DFT results

NbAlSr$_2$O$_6$ (space group P4/mmm, tetragonal) by SevenNet-l3i5 (machine-learned potential) -> cell volume (Z = 1) 125.0 Å³
Ga3PAs2 (space group P63mc) by GFN1-xTB (tight binding) -> cell volume 281.9 Å³, number of atoms in the cell 12, volume per atom 23.49 Å³